r2SCANh gives monoclinic In₂Li₂Se₆Si in Cc a unit cell volume (44 atoms) of 1133 Å³. r2SCAN+rVV10 predicts that tetragonal Cl₄OOs in I4/m has a volume of the unit cell of 259.1 Å³ and a number of atoms in the cell of 12. r²SCAN predicts that tetragonal AlInNSb in P4̄m2 has a volume of the unit cell of 163.4 Å³, a number of formula units Z of 2 and a volume per atom of 20.42 Å³. PBEsol gives GaN in R3m a unit cell volume (hexagonal axes) of 340.8 Å³ and a number of atoms in the cell of 30. RPBE+SOC gives cubic AgLi₂Pb in F4̄3m a volume of the unit cell of 320.8 Å³ and a number of formula units Z of 4. r²SCAN gives orthorhombic CaNa₂Pt in Cmcm a unit-cell volume (16 atoms) of 481.1 Å³. r²SCAN gives tetragonal Cu₄GaNi₁₅ in P4/mmm a cell volume V (20 atoms) of 215.4 Å³. PET-OMAD-S (machine-learned potential) predicts that monoclinic CdPb₃Te₄ in C2/m has a unit cell volume of 506.5 Å³ and a number of formula units Z of 2.